Computed values

Ta2InC [R3m] by PBEsol -> unit cell volume (hexagonal axes) 182.7 Å³, number of formula units Z 3
GaBP2 [P-4m2] by PET-OMAD-S (machine-learned potential) -> conventional cell volume 61.66 Å³, number of formula units Z 1
ordered CaYTe0.5Se1.5 [R-3m] by r2SCAN -> unit cell volume (hexagonal axes, 24 atoms) 630.2 Å³
TaFe4P2 [P42/mnm] by r2SCAN -> volume of the unit cell (Z = 2) 168.0 Å³, volume per atom 12.00 Å³
Zr2TiN3 [Immm] by r2SCAN -> unit cell volume (12 atoms) 135.4 Å³, volume per atom 11.28 Å³
FeGa2Si [P63/mmc] by HSE06 -> unit cell volume 106.3 Å³, number of atoms in the cell 8
TlFeO(CO3) [Pnma] by HSE06 -> unit cell volume (28 atoms) 373.8 Å³
Cr6In6P2N [C2/m] by PET-OMat-S (machine-learned potential) -> unit cell volume 523.0 Å³, number of atoms in the cell 30
YCoH6 [R-3m] by PBEsol -> unit-cell volume (hexagonal axes, 24 atoms) 169.0 Å³
double perovskite Sr2AlTaO6 by HSE06 -> unit cell volume 471.7 Å³, number of atoms in the cell 40
ordered SnTe0.25Se0.75 [Pm-3m] by r2SCAN -> conventional cell volume (8 atoms) 227.8 Å³
TiZr2O6 [Immm] by rigid-ion Morse (force field) -> unit cell volume (18 atoms) 192.6 Å³
La3Ga [Pm-3m] by r2SCAN -> unit-cell volume (Z = 1) 120.2 Å³
HfNiCuAl [P-3m1] by r2SCAN -> unit cell volume (Z = 2) 116.7 Å³
ZrSeTe [P-6m2] by rev-vdW-DF2 -> unit-cell volume 166.1 Å³, number of atoms in the cell 6, volume per atom 27.69 Å³
TiO2(B) by rigid-ion Morse (force field) (remark: doubtful: it relaxed to a cell whose proportions differ from the given one's by over 8%) -> unit-cell volume 294.0 Å³, number of formula units Z 8
LiBTe2 [I-42d] by r2SCAN -> cell volume (16 atoms) 376.6 Å³
ordered ZnS0.4Se0.4Te0.2 [R3m] by Stillinger-Weber (force field) -> cell volume (hexagonal axes) 690.9 Å³, number of atoms in the cell 30, volume per atom 23.03 Å³
Sb2AsSe [C2/m] by PBEsol -> cell volume V 197.2 Å³, number of atoms in the cell 8
RbMgAsBr3Cl3 [P1] by LDA -> cell volume 265.5 Å³, number of atoms in the cell 9
CoAgSb2 [P-3m1] by PET-OMat-S (machine-learned potential) -> cell volume V (Z = 1) 81.87 Å³
Zn4Ag3 [I4/mmm] by HSE06 -> unit cell volume (Z = 2) 223.9 Å³
Sc4FeRu3 [Im-3m] by MS0 (remark: doubtful) -> unit cell volume 268.9 Å³, number of formula units Z 2
MoAs2 [C2/m] by PBEsol -> unit cell volume (Z = 4) 199.2 Å³